First-principles data

ordered Hf$_{0.5}$Zr$_{0.5}$O$_2$ in Pc, No. 7, complex formed by a Hf vacancy and an O vacancy (V$_{\mathrm{Hf}}$–V$_{\mathrm{O}}$), an ordered alloy; DFT-HSE06 (remark: v_Hf–v_O(-4) may not be converged); net magnetic moment of the defect with charge -4 0 μ_B
GaAs (gallium(III) arsenide), complex formed by antisite As on the Ga sublattice and a N-for-As substitution (As$_{\mathrm{Ga}}$–N$_{\mathrm{As}}$); DFT-HSE06; net magnetic moment of the defect with charge 0 0 μ_B